Computed values

## Ga5AlBi6 [P3m1]
PBEsol results
volume of the conventional unit cell: 380.9 Å³
number of formula units Z: 1
volume per atom: 31.74 Å³

## orthorhombic PdPt₂Si [Cmcm, no. 63]
r2SCAN results
volume of the conventional unit cell (16 atoms): 236.5 Å³

## tetragonal LaNaCs₂Br₂Cl₄ [I4/mmm, no. 139]
PBEsol results
volume of the conventional unit cell: 684.8 Å³
number of atoms in the cell: 20

## hexagonal BiNiV [P6₃/mmc, no. 194]
SevenNet-0 (machine-learned potential) results
remark: not the ground state
volume of the conventional unit cell (6 atoms): 99.09 Å³

## tetragonal AgLi₄I₅ [I4/mmm, no. 139]
PET-MAD-S 1.6 (machine-learned potential) results
volume of the conventional unit cell (20 atoms): 546.9 Å³

## triclinic As₄SO₇ [P1̄, no. 2]
rev-vdW-DF2 results
volume of the conventional unit cell: 386.4 Å³
number of formula units Z: 2

## UOF4 [R3m]
r2SCAN results
volume of the conventional unit cell (hexagonal axes, Z = 9): 876.4 Å³

## zincblende CdO
RPBE results
volume of the conventional unit cell: 141.9 Å³
number of formula units Z: 4

## NiMnS3 [R-3]
r2SCAN results
volume of the conventional unit cell (hexagonal axes): 474.0 Å³
number of atoms in the cell: 30
volume per atom: 15.80 Å³

## rutile MgF2 [P42/mnm]
PBEsol results
volume of the conventional unit cell (6 atoms): 65.37 Å³
volume per atom: 10.89 Å³

## tetragonal PdScLiGe [P4₂22, no. 93]
PET-OMat-S (machine-learned potential) results
volume of the conventional unit cell: 266.3 Å³
number of formula units Z: 4

## InGeSe3 [P-31m]
r2SCAN+rVV10 results
volume of the conventional unit cell (Z = 2): 256.1 Å³
volume per atom: 25.61 Å³

## Cd2HfSnO6 [C2/m]
LDA results
volume of the conventional unit cell: 240.4 Å³
number of atoms in the cell: 20
volume per atom: 12.02 Å³

## monoclinic Hg₂P₂Se₆ [C2/c, no. 15]
HSE06+D3 results
volume of the conventional unit cell (Z = 4): 976.8 Å³

## tetragonal SrNa₂GeO₄ [I4̄2m, no. 121]
r2SCAN results
volume of the conventional unit cell: 219.5 Å³
number of formula units Z: 2

## NbSiC2 [R3m]
PET-OMAD-S (machine-learned potential) results
volume of the conventional unit cell (hexagonal axes, 12 atoms): 146.1 Å³